Calculated properties

Crystal; Symmetry; Case; Theory; Remark; Result
NdNiB5O10; P21/c; (10-2) surface, ending in O over Nd; r2SCAN+U; 4f moments left out; sphere-integrated magnetic moment of the topmost nickel atoms 1.69 μ_B
C11H9F3N2O3; P-1, No. 2; -; r2SCAN + spin-orbit coupling; -; "spin splitting of the valence band 0.00 meV; spin-splitting coefficient αVB 0.00 eV Å; conduction-band spin splitting 0.00 meV; conduction band spin splitting parameter αc 0.00 eV Å"
BaSrGa4O8; F-43m; -; SevenNet-l3i5 (machine-learned potential); -; "GH 14.50 GPa; Young's modulus E in the Hill approximation 41.92 GPa; highest Gamma-point phonon wavenumber of the calculated cell 672.2 1/cm; ν (Hill average) 0.446"
SbS2; C2/m, No. 12; -; GW (G₀W₀@r2SCAN); -; "computed Eg^dir 2.13 eV; quasiparticle weight at the valence band maximum 0.76; spectral weight of the quasiparticle peak at the CBM 0.78; computed band gap including spin-orbit coupling 1.70 eV; computed SOC-corrected minimum direct gap 2.07 eV"